First-principles data

LuTa7O19 [P-6c2] was studied in r2SCAN meta-GGA (remark: signs depend on the cell's orientation), where its second-harmonic coefficient (d22) equals -0.82 pm/V.

Ba2ScGaS5 [Cmc21] was studied in r2SCAN meta-GGA (remark: signs depend on the cell's orientation), where its second-harmonic coefficient (d31) equals -7.94 pm/V, its second-harmonic coefficient (d32) equals 4.81 pm/V and its second-harmonic coefficient (d33) equals 3.61 pm/V.

BaSrZn2O2Te2 [P3m1] was studied in r2SCAN meta-GGA (remark: signs depend on the cell's orientation), where its second-harmonic coefficient (d33) equals 6.92 pm/V, its second-harmonic coefficient (d22) equals -1.86 pm/V and its second-harmonic coefficient (d31) equals 0.68 pm/V.

Within r2SCAN meta-GGA, calcium peroxide [Pna21] (remark: signs depend on the cell's orientation) is found to have a second-harmonic coefficient (d33) of 5.93 pm/V, a second-harmonic coefficient (d31) of 1.46 pm/V and a second-harmonic coefficient (d32) of 1.24 pm/V.

calcium zinc oxysulfide [Cmc21] was studied in r2SCAN meta-GGA (remark: signs depend on the cell's orientation), where its second-harmonic coefficient (d33) equals 2.51 pm/V, its second-harmonic coefficient (d31) equals -1.14 pm/V and its second-harmonic coefficient (d32) equals -0.06 pm/V.

Within r2SCAN meta-GGA, BeSe2Zn [Pmn21] (remark: signs depend on the cell's orientation) is found to have a second-harmonic coefficient (d32) of 11.2 pm/V, a second-harmonic coefficient (d31) of -10.1 pm/V and a second-harmonic coefficient (d33) of 0.08 pm/V.

AsCaMgPSr [Cmc21] was studied in r2SCAN meta-GGA (remark: signs depend on the cell's orientation), where its second-harmonic coefficient (d33) equals -9.67 pm/V, its second-harmonic coefficient (d32) equals 7.73 pm/V and its second-harmonic coefficient (d31) equals -4.96 pm/V.

O6PdSrTe [P312] was studied in r2SCAN meta-GGA (remark: signs depend on the cell's orientation), where its second-harmonic coefficient (d22) equals 11.2 pm/V.

Within r2SCAN meta-GGA, cubic stannous tungstate (remark: signs depend on the cell's orientation) is found to have a second-harmonic coefficient (d14) of 0.19 pm/V.

Within r2SCAN meta-GGA, K2NdP5O15 [Cc] (remark: signs depend on the cell's orientation) is found to have a second-harmonic coefficient (d31) of 0.15 pm/V, a second-harmonic coefficient (d12) of 0.07 pm/V, a second-harmonic coefficient (d11) of 0.07 pm/V, a second-harmonic coefficient (d13) of -0.03 pm/V, a second-harmonic coefficient (d33) of -0.02 pm/V and a second-harmonic coefficient (d32) of -0.02 pm/V.

sulvanite-type Cu3TaSe4 [P-43m] was studied in r2SCAN meta-GGA (remark: signs depend on the cell's orientation), where its second-harmonic coefficient (d14) equals -8.69 pm/V.

TiSnO4 [Cm] was studied in r2SCAN meta-GGA (remark: signs depend on the cell's orientation), where its second-harmonic coefficient (d33) equals -5.12 pm/V, its second-harmonic coefficient (d32) equals -2.47 pm/V, its second-harmonic coefficient (d11) equals 2.24 pm/V, its second-harmonic coefficient (d13) equals -2.24 pm/V, its second-harmonic coefficient (d31) equals -1.21 pm/V and its second-harmonic coefficient (d12) equals 0.78 pm/V.

Within r2SCAN meta-GGA, Ag2AlSbTe4 [I-4] (remark: signs depend on the cell's orientation) is found to have a second-harmonic coefficient (d14) of -104 pm/V and a second-harmonic coefficient (d31) of 44.3 pm/V.

HgBeTe2 [P-4m2] was studied in r2SCAN meta-GGA (remark: signs depend on the cell's orientation), where its second-harmonic coefficient (d31) equals -79.5 pm/V.

O11Sr6Ta2 [P1] was studied in r2SCAN meta-GGA (remark: signs depend on the cell's orientation), where its second-harmonic coefficient (d13) equals -0.10 pm/V, its second-harmonic coefficient (d31) equals 0.09 pm/V, its second-harmonic coefficient (d33) equals 0.01 pm/V and its second-harmonic coefficient (d14) equals 0.00 pm/V.

Within r2SCAN meta-GGA, CdMgSe2 [Cm] (remark: signs depend on the cell's orientation) is found to have a second-harmonic coefficient (d11) of -13.6 pm/V, a second-harmonic coefficient (d32) of 11.2 pm/V, a second-harmonic coefficient (d13) of 7.59 pm/V, a second-harmonic coefficient (d12) of 6.09 pm/V, a second-harmonic coefficient (d33) of -6.02 pm/V and a second-harmonic coefficient (d31) of -5.23 pm/V.